First-principles data

[r2SCAN] Ba2Sr2Y2Cu6O13 (space group Fmm2): mean phonon frequency (Ba) = 103 cm-1, mean phonon frequency (Sr) = 117 cm-1, mean phonon frequency (Y) = 172 cm-1, mean phonon frequency (Cu) = 219 cm-1, mean phonon frequency (O) = 364 cm-1
[r2SCAN] CuRhO2 (space group P63/mmc): mean phonon frequency (Cu) = 165 cm-1, mean phonon frequency (Rh) = 260 cm-1, mean phonon frequency (O) = 531 cm-1